DFT results

When GdRhPt (Imma) is calculated with DFT-r2SCAN, the field gradient Vzz (Rh) is -7.91 ×10²¹ V/m² and the field gradient's asymmetry (Rh) is 0.17.
When ScTaP2 (R3m) is calculated with DFT-r2SCAN, the field gradient Vzz (Sc) is -0.38 ×10²¹ V/m², the field gradient's asymmetry (Sc) is 0.00, the quadrupole coupling size (Sc) is 2.01 MHz, the highest NQR line (Sc) is 0.431 MHz, the field gradient Vzz (Ta) is -13.1 ×10²¹ V/m² and the field gradient's asymmetry (Ta) is 0.00.
When Mn₂YGeN (No. 63) is calculated with DFT-r2SCAN, the field gradient Vzz (Y) is 2.13 ×10²¹ V/m², the field gradient's asymmetry (Y) is 0.60, the field gradient Vzz (Mn) is 4.32 ×10²¹ V/m², the field gradient's asymmetry (Mn) is 0.78, the quadrupole coupling size (Mn) is 34.5 MHz and the highest NQR line (Mn) is 9.45 MHz.
We ran DFT-r2SCAN on RhCeAsN (No. 129) and found that its field gradient Vzz (Rh) is 1.56 ×10²¹ V/m², its field gradient's asymmetry (Rh) is 0.00, its field gradient Vzz (As) is -4.13 ×10²¹ V/m², its field gradient's asymmetry (As) is 0.00, its quadrupole coupling size (As) is 31.0 MHz and its highest NQR line (As) is 15.5 MHz.
When hexagonal WSi₂ (No. 180) is calculated with DFT-r2SCAN, the field gradient Vzz (W) is -10.3 ×10²¹ V/m², the field gradient's asymmetry (W) is 0.22, the field gradient Vzz (Si) is -1.39 ×10²¹ V/m² and the field gradient's asymmetry (Si) is 0.89.
When Fe₂WP₁₂ (No. 60) is calculated with DFT-r2SCAN, the field gradient Vzz (W) is -11.3 ×10²¹ V/m², the field gradient's asymmetry (W) is 0.79, the field gradient Vzz (Fe) is 2.89 ×10²¹ V/m² and the field gradient's asymmetry (Fe) is 0.13.
When RhAgTeO₆ (No. 163) is calculated with DFT-r2SCAN, the field gradient Vzz (O) is -11.4 ×10²¹ V/m², the field gradient's asymmetry (O) is 0.33, the quadrupole coupling size (O) is 7.07 MHz and the highest NQR line (O) is 2.08 MHz.
We ran DFT-r2SCAN on Cu9SbAs2S12 (I-42m) and found that its field gradient Vzz (Sb) is -0.16 ×10²¹ V/m², its field gradient's asymmetry (Sb) is 0.00, its quadrupole coupling size (Sb) is 2.15 MHz, its highest NQR line (Sb) is 0.644 MHz, its field gradient Vzz (As) is 0.58 ×10²¹ V/m² and its field gradient's asymmetry (As) is 0.58.
We ran DFT-r2SCAN on SnNa₅As₃ (No. 14) and found that its field gradient Vzz (Sn) is -6.43 ×10²¹ V/m² and its field gradient's asymmetry (Sn) is 0.62.
When RhNb₂Ti₃ (No. 65) is calculated with DFT-r2SCAN, the field gradient Vzz (Rh) is -0.92 ×10²¹ V/m² and the field gradient's asymmetry (Rh) is 0.41.
We ran DFT-r2SCAN on Pt₆Rh₂Mo (No. 136) and found that its field gradient Vzz (Mo) is -1.47 ×10²¹ V/m², its quadrupole coupling size (Mo) is 0.784 MHz, its highest NQR line (Mo) is 0.233 MHz, its field gradient Vzz (Rh) is -1.51 ×10²¹ V/m² and its field gradient's asymmetry (Rh) is 0.50.
We ran r2SCAN+U on MnCoMg₁₄O₁₆ (No. 47) and found that its field gradient Vzz (Co) is 10.6 ×10²¹ V/m², its field gradient's asymmetry (Co) is 0.42, its quadrupole coupling size (Co) is 108 MHz, its highest NQR line (Co) is 22.8 MHz, its field gradient Vzz (Mn) is -1.82 ×10²¹ V/m² and its field gradient's asymmetry (Mn) is 0.09.
We ran DFT-r2SCAN on CuPdHf₄P₂ (No. 6) and found that its field gradient Vzz (Cu) is -3.37 ×10²¹ V/m², its field gradient's asymmetry (Cu) is 0.87, its quadrupole coupling size (Cu) is 17.9 MHz and its highest NQR line (Cu) is 10.0 MHz.
When Sr₂SiSe₄ (No. 40) is calculated with r2SCAN+rVV10, the field gradient Vzz (Si) is 0.53 ×10²¹ V/m² and the field gradient's asymmetry (Si) is 0.94.
We ran DFT-r2SCAN on ZnIr₃Cr₂ (No. 123) and found that its field gradient Vzz (Cr) is -1.57 ×10²¹ V/m², its field gradient's asymmetry (Cr) is 0.00, its quadrupole coupling size (Cr) is 5.69 MHz, its highest NQR line (Cr) is 2.84 MHz, its field gradient Vzz (Zn) is -1.17 ×10²¹ V/m² and its field gradient's asymmetry (Zn) is 0.00.
When SnIn₄Te₇ (No. 31) is calculated with r2SCAN+rVV10, the field gradient Vzz (Sn) is -11.4 ×10²¹ V/m² and the field gradient's asymmetry (Sn) is 0.70.
When Pt₆Rh₅Ni (No. 71) is calculated with DFT-r2SCAN, the field gradient Vzz (Ni) is 1.49 ×10²¹ V/m², the quadrupole coupling size (Ni) is 5.85 MHz and the highest NQR line (Ni) is 3.00 MHz.
We ran r2SCAN+rVV10 on LiTl2Br3 (Pnma) and found that its field gradient Vzz (Li) is 0.025 ×10²¹ V/m², its field gradient's asymmetry (Li) is 0.64, its quadrupole coupling size (Li) is 0.024 MHz and its highest NQR line (Li) is 0.013 MHz.
We ran DFT-r2SCAN on AgCoLi₂H₆ (No. 164) and found that its field gradient Vzz (Li) is 0.172 ×10²¹ V/m², its field gradient's asymmetry (Li) is 0.00, its quadrupole coupling size (Li) is 0.167 MHz, its highest NQR line (Li) is 0.083 MHz, its field gradient Vzz (Co) is 3.91 ×10²¹ V/m² and its field gradient's asymmetry (Co) is 0.00.
When Lu₂EuO₄ (No. 62) is calculated with DFT-r2SCAN, the field gradient Vzz (Eu) is -5.05 ×10²¹ V/m², the field gradient's asymmetry (Eu) is 0.79, the quadrupole coupling size (Eu) is 110 MHz and the highest NQR line (Eu) is 30.2 MHz.
We ran r2SCAN+rVV10 on Rb2AgNp3S8 (P1) and found that its field gradient Vzz (Ag) is 2.98 ×10²¹ V/m² and its field gradient's asymmetry (Ag) is 0.99.
We ran DFT-r2SCAN on Hf₂PuCa₃N₆ (No. 12) and found that its field gradient Vzz (Hf) is 8.54 ×10²¹ V/m², its field gradient's asymmetry (Hf) is 0.48, its quadrupole coupling size (Hf) is 696 MHz and its highest NQR line (Hf) is 146 MHz.
When C12H12Cl4N2O2U (P-1) is calculated with r2SCAN+rVV10, the field gradient Vzz (O) is 0.23 ×10²¹ V/m², the field gradient's asymmetry (O) is 0.09, the quadrupole coupling size (O) is 0.142 MHz and the highest NQR line (O) is 0.043 MHz.
We ran DFT-r2SCAN on CaLa6Mg5 (Cmmm) and found that its field gradient Vzz (Ca) is 0.46 ×10²¹ V/m², its field gradient's asymmetry (Ca) is 0.49, its quadrupole coupling size (Ca) is 0.453 MHz and its highest NQR line (Ca) is 0.095 MHz.